First-principles data

Task: estimate the r2SCAN result for AlGaRh₄Co₂ [P4/mmm].
Answer: NN Co–Rh separation 2.56 Å, NN Rh–Al separation 2.56 Å and NN Rh–Ga separation 2.58 Å

Q: What does r2SCAN give for Pd₉Zr₂Sb [P4/mmm]?
A: The NN Zr–Pd separation is 2.80 Å, the first-neighbor distance r(Pd–Pd) is 2.81 Å and the NN Pd–Sb separation is 2.83 Å.

Task: estimate the r2SCAN result for NbNaKOF₅ [Pna2₁].
Answer: NN Nb–O separation 1.74 Å, NN Nb–F separation 1.95 Å, NN Na–F separation 2.23 Å and NN K–F separation 2.66 Å

Q: What does r2SCAN give for Pb₃La₅Se [P6₃/mcm]?
A: The NN La–Se separation is 3.03 Å and the NN La–Pb separation is 3.36 Å.

Q: What does r2SCAN give for La2CuGa7 [P4mm]?
A: The NN Cu–Ga separation is 2.40 Å, the first-neighbor distance r(Ga–Ga) is 2.47 Å and the NN La–Ga separation is 3.27 Å.

Q: What does r2SCAN give for Ir₂CeSi [I4₁/amd]?
A: The NN Ir–Si separation is 2.37 Å and the NN Ce–Ir separation is 3.04 Å.

Task: estimate the r2SCAN result for Ru₂CaB₆ [Immm].
Answer: first-neighbor distance r(B–B) 1.73 Å, NN Ru–B separation 2.12 Å and NN Ca–B separation 2.85 Å

Q: What does r2SCAN give for La8Ga2Sn [C2/m]?
A: The NN La–Ga separation is 3.14 Å, the first-neighbor distance r(La–La) is 3.21 Å and the NN La–Sn separation is 3.35 Å.